First-principles data

* two-layer pseudowollastonite (CaSiO3), Ca-site vacancy, site 4c at 0.25 0.25 0: r²SCAN with HSE06 band edges (remark: further charges may be stable) zero-phonon line energy E_ZPL for capture of an electron by the defect with charge -1 4.21 eV, relaxation energy for electron capture in charge state -1 1.67 eV, mean energy of the phonons coupled to electron capture by a center of charge -1 70 meV, lower bound on the Huang–Rhys factor S for electron capture in charge state -1 23.9, classical barrier height Eb for radiationless electron capture at defect charge -1 0.97 eV, peak photon energy emitted if electron capture by the -1 charge state is radiative 2.55 eV
* SrGaAs (strontium gallium arsenide) (Pnma, No. 62): r²SCAN+rVV10 Ga quadrupolar coupling magnitude 26.8 MHz, highest pure quadrupole resonance frequency of gallium 13.8 MHz, electric field gradient (EFG) Vzz at arsenic nuclei 19.3 ×10²¹ V/m², electric field gradient asymmetry η at the arsenic nucleus 0.33, As quadrupolar coupling magnitude 145 MHz, highest pure quadrupole resonance frequency of arsenic 74.0 MHz
* MoSiP3O11 (R-3c, No. 167), at 600 K: r²SCAN+U median MFP of heat-carrying phonons 26 nm, median group velocity vg of the heat carriers 3.1 km/s, median phonon lifetime (heat-carrying modes) 6.6 ps
* Ni3Pd11Sb2 (nickel palladium antimonide) (C2/m, No. 12), double counting: fixed, bands: r2scan, kelvin: 600: r²SCAN+DMFT at 600 K with a fixed double counting magnetic-ion contribution to the states at the poorer edge of the DMFT gap (0 if there is no gap or a wide band sets it) 0.00 %
* C11H11NO4 (P21, No. 4): r²SCAN+rVV10 E_hull 205 meV atom⁻¹, E_coh 5.02 eV atom⁻¹, calculated density 1.51 g/cm³
* (100) intermetallic La5Ru3Al2 surface (I213, No. 199), La-terminated, with La2Ru2 beneath: DFT-r2SCAN electron work function 2.8 eV
* CuScOSe (P4/nmm): DFT-r2SCAN largest phonon frequency in the Brillouin zone 642 cm^-1, zone-center wavenumber νLO of the highest longitudinal mode 612 cm^-1, mean phonon frequency 232 cm^-1, Debye temp. (from avg. phonon frequency) 445 K, maximum phonon gap 0 cm^-1, zero-point vibrational energy (ZPVE) 43.1 meV atom⁻¹
* intermetallic Ni5Sn (Cmmm, No. 65): DFT-r2SCAN lowest q = 0 optical phonon frequency ν_opt (minus sign if imaginary) 137.1 cm^-1
* Pd5GaSi (palladium gallium silicide) (P4/mmm, No. 123): DFT-r2SCAN interband imaginary permittivity ε″ at 0.5 eV 17, interband imaginary permittivity ε″ at 0.75 eV 22, interband imaginary permittivity ε″ at 1 eV 31, interband imaginary permittivity ε″ at 1.25 eV 32, interband imaginary permittivity ε″ at 1.5 eV 25, interband imaginary permittivity ε″ at 2 eV 28
* Rb2Pd3Se4 (rubidium palladium selenide) (Fmmm, No. 69): DFT-PBEsol (remark: doubtful) εs 12
* FrBeF3 (francium beryllium fluoride) (Pnma, No. 62): DFT-r2SCAN E_hull 2 meV atom⁻¹, calculated density 4.98 g/cm³, ΔHf (incl. SOC) -3.346 eV atom⁻¹
* Sr3RuO6 (strontium ruthenium oxide) (R-3, No. 148): DFT-r2SCAN net magnetic moment μ 0.2 μ_B/atom
* Sr2GaTaO6 (strontium gallium tantalum oxide) (I4/m, No. 87): DFT-r2SCAN depth of the electron polaron state below the conduction band minimum 1.59 eV, stabilization energy due to electron self-trapping 0.56 eV, electron self-trapping energy at a metal or metalloid site 0.56 eV
* intermetallic Y4Rh3Au (P4/mmm, No. 123): DFT-r2SCAN bulk elastic modulus 109 GPa
* cuspidine (Ca4Si2O7F2), F-on-O antisite defect, site 4e at 0.3 0.54 0.84: DFT-HSE06 E(-/+) - E_VBM 5.14 eV, E_CBM - E(-/+) 1.32 eV
* BaSi4O9 (P-6c2), interstitial Si: DFT-HSE06 (remark: further charges may be stable) E(2-/0) - E_VBM 5.04 eV, E_CBM - E(2-/0) 1.15 eV
* Ba3Sr2Ti5O15 (barium strontium titanium oxide) (C2/m, No. 12): r²SCAN+D3 mean atomic volume 12 Å3/atom
* CaLaH5 (I41md): r²SCAN shifted to the HSE06 gap computed absorption onset energy minus bandgap 1.39 eV, direct absorption onset at α = 10 μm⁻¹ 3.29 eV, optical absorption coefficient for vertical transitions at a wavelength of 589 nm 0.00 per μm, ideal solar cell efficiency for a 0.5 μm thick absorber with direct absorption only 2.6 %
* Sr3Sc2MoO9 (strontium scandium molybdenum oxide) (C2/m, No. 12): DFT-r2SCAN 3d orbital population per Sc atom (occupied states) 1.3, VBM-referenced center of mass of the occupied Sc 3d partial DOS -2.22 eV, 4d orbital population per Mo atom (occupied states) 3.3, VBM-referenced center of mass of the occupied Mo 4d partial DOS -4.64 eV, 2p orbital population per O atom (occupied states) 5.0, VBM-referenced center of mass of the occupied O 2p partial DOS -2.00 eV
* (100) ordered Hg0.4Zn0.6Te surface (I-4m2, No. 119), 6.6 Å film: DFT (LDA) computed band gap 1.3 eV
* intermetallic Ir5Ni (P4/mmm, No. 123), -1% biaxial strain in the (110) plane: DFT-HSE06 lowest q = 0 optical phonon frequency ν_opt (minus sign if imaginary) 83.41 cm^-1
* rutile-type IrO2, C replacing O, 6.25% C: DFT-r2SCAN cell parameter a 4.506 Å, lattice parameter c 3.162 Å, ⟨d⟩ from the doped site to its 3 NNs 1.917 Å, change in average atomic volume 0.857 %
* intermetallic MoMn4Al (F-43m, No. 216): DFT-r2SCAN (remark: metallic, and in good metals electrons carry most of the heat) bulk/shear modulus ratio 1.19, longitudinal sound velocity 5.26 km/s, transverse elastic wave velocity vt 3.31 km/s, mean sound velocity vm 3.65 km/s, ΘD 458 K, κ_min 1.2 W/m·K
* ordered PtSe0.25S0.75 (P-4m2, No. 115), electrons in the conduction band: HSE06 + SOC 300 K Seebeck coefficient when doped to 1e+18 carriers per cubic centimeter -533 uV/K, 300 K Seebeck coefficient when doped to 1e+19 carriers per cubic centimeter -340 uV/K, 300 K Seebeck coefficient when doped to 1e+20 carriers per cubic centimeter -170 uV/K, 300 K Seebeck coefficient when doped to 1e+21 carriers per cubic centimeter -49 uV/K